Simulation summary

| crystal | space group | lab value | method | vib. entropy (50 K) [J/(mol K)] | vib. entropy (100 K) [J/(mol K)] | vib. entropy (200 K) [J/(mol K)] | vib. entropy (298 K) [J/(mol K)] | vib. entropy (600 K) [J/(mol K)] | vib. entropy (1000 K) [J/(mol K)] |
|---|---|---|---|---|---|---|---|---|---|
| GaAlO2 | No. 166 | - | r2SCAN meta-GGA | 3.6 | 14.8 | 40.8 | 66.0 | 123.6 | 171.6 |
| TlTbS2 | R-3m | - | r2SCAN+rVV10 | 31.6 | 69.2 | 124.4 | 161.2 | 228.8 | 279.6 |
| GeSiO4 | No. 82 | - | r2SCAN meta-GGA | 8.4 | 26.4 | 64.2 | 97.8 | 177.6 | 246.6 |
| KSn(SO4)F | No. 2 | - | r2SCAN meta-GGA | 30.4 | 77.6 | 152.8 | 207.2 | 322.4 | 416.8 |
| Cr2As | No. 129 | - | r2SCAN meta-GGA | 7.5 | 30.0 | 69.6 | 96.9 | 147.6 | 185.4 |
| Ba3OSe2 | No. 15 | - | r2SCAN+rVV10 | 51.0 | 117.0 | 204.0 | 260.4 | 362.4 | 438.0 |
| Na2U2SiO8F2 | I41/amd | - | r2SCAN meta-GGA | 38 | 114 | 253 | 360 | 585 | 765 |
| TaW3 | Cmcm | - | r2SCAN meta-GGA | 8.4 | 39.2 | 93.2 | 130.0 | 198.0 | 248.4 |
| BaCdAsF | No. 129 | - | r2SCAN meta-GGA | 22.8 | 62.0 | 119.6 | 156.8 | 225.2 | 275.6 |
| KNb3O8 | No. 63 | - | r2SCAN meta-GGA | 19 | 68 | 169 | 253 | 431 | 576 |
| EuCuSb | No. 194 | - | r2SCAN meta-GGA | 21.6 | 56.1 | 102.0 | 130.8 | 182.4 | 220.5 |
| Ca2PtGe3 | No. 191 | - | r2SCAN meta-GGA | 26.4 | 81.0 | 164.4 | 219.6 | 321.6 | 397.8 |
| Cu7Ag | No. 123 | - | r2SCAN meta-GGA | 22.4 | 86.4 | 196.0 | 269.6 | 404.8 | 505.6 |
| RbLiSO4 | No. 14 | - | r2SCAN meta-GGA | 23.1 | 59.5 | 114.1 | 157.5 | 252.7 | 334.6 |
| LiBrO4·3H2O | No. 186 | - | r2SCAN+rVV10 | 21 | 66 | 159 | 237 | 414 | 566 |
| elpasolite Cs2NaBiF6 | No. 225 | - | r2SCAN meta-GGA | 63 | 158 | 294 | 384 | 552 | 678 |
| BaNdGaO4 | P212121 | - | r2SCAN meta-GGA | 14.7 | 51.8 | 120.4 | 174.3 | 283.5 | 369.6 |
| ZrNi2P2 | No. 139 | - | r2SCAN meta-GGA | 10.5 | 39.5 | 95.0 | 136.5 | 218.5 | 281.0 |
| NiTiF6 | No. 148 | - | r2SCAN+U | 10.4 | 44.8 | 117.6 | 177.6 | 301.6 | 400.0 |
| LaZn3N3 | P63/mmc | - | r2SCAN meta-GGA | 16.1 | 54.6 | 124.6 | 179.2 | 290.5 | 377.3 |
| Rb6IBr5 | No. 12 | - | r2SCAN+rVV10 | 157 | 329 | 526 | 643 | 851 | 1003 |
| orthorhombic SiS2 | No. 72 | standard entropy 80.33 J/(mol K) (298 K) | r2SCAN+rVV10 | 10.5 | 26.4 | 54.0 | 76.2 | 122.4 | 159.3 |
| manganotantalite (MnTa2O6) | - | - | r2SCAN+U | 10.8 | 43.2 | 114.3 | 174.6 | 308.7 | 416.7 |
| SrCu3O4 | No. 65 | - | r2SCAN meta-GGA | 15.2 | 53.6 | 129.6 | 190.4 | 315.2 | 413.6 |
| KTlCl4 | No. 88 | - | r2SCAN+rVV10 | 53.4 | 116.4 | 202.8 | 258.6 | 360.6 | 436.8 |
| Na3Ca3AlP4 | No. 186 | - | r2SCAN meta-GGA | 24 | 97 | 231 | 327 | 510 | 648 |
| BiTeI | No. 156 | - | r2SCAN+rVV10 | 36.9 | 77.4 | 126.0 | 155.1 | 207.0 | 245.1 |
| BaMoO3(SeO3) | No. 14 | - | r2SCAN meta-GGA | 24.3 | 69.3 | 148.5 | 211.5 | 343.8 | 452.7 |
| TiAuAl | No. 194 | - | r2SCAN meta-GGA | 11.7 | 34.5 | 72.6 | 99.0 | 149.1 | 186.9 |
| Y5Si4 | No. 14 | - | r2SCAN meta-GGA | 23.4 | 88.2 | 203.4 | 283.5 | 434.7 | 548.1 |
| Fe2Pt2O7 | No. 227 | - | r2SCAN+U | 10 | 45 | 125 | 197 | 358 | 491 |
| Pt2GaCrO8 | No. 65 | - | r2SCAN meta-GGA | 7 | 37 | 116 | 191 | 364 | 506 |